Simulation summary

* tetragonal AuAl8 intermetallic in I4/mmm, #139, (100)-oriented surface, 8.5 Å slab: r²SCAN work function 3.92 eV
* SrLaAu3 in Cmcm, (001) surface, 9.1 Å film: WC work function 2.69 eV
* CuPd3O4 in Cmmm, (201) surface: r²SCAN+rVV10 work function 5.30 eV
* orthorhombic Pr5Ni6In11 intermetallic in Cmmm, #65, (010)-oriented surface, PrIn5-terminated, with Ni beneath: r²SCAN work function 3.78 eV
* monoclinic TiIr2 intermetallic in C2/m, #12, (310)-oriented surface: r²SCAN work function 4.92 eV
* monoclinic NiCu6 intermetallic in C2/m, #12, (001)-oriented surface, 22.5 Å slab: GGA-PBEsol work function 4.62 eV
* cubic V3Zn intermetallic in Pm-3n, #223, (100)-oriented surface: r²SCAN work function 3.99 eV
* orthorhombic NiS2 (nickel sulfide) in Pnnm, #58, (100)-oriented surface, 4.5 Å slab: GGA-PBEsol work function 4.97 eV
* tetragonal Zr2NbZn intermetallic in P4/mmm, #123, (001)-oriented surface, Zn-terminated, with Zr beneath: r²SCAN work function 4.42 eV
* orthorhombic LaRu2RhB2 (lanthanum ruthenium rhodium boride) in Cmmm, #65, (001)-oriented surface, terminated by a half layer of LaB2, with Ru2Rh beneath: r²SCAN work function 2.97 eV
* triclinic Fe7Co4Ga intermetallic in P-1, #2, (20-1)-oriented surface: r²SCAN work function 4.86 eV
* rhombohedral SnSb3 (tin antimonide) in R-3m, #166, (0001)-oriented surface, 11.0 Å slab: r²SCAN work function 4.62 eV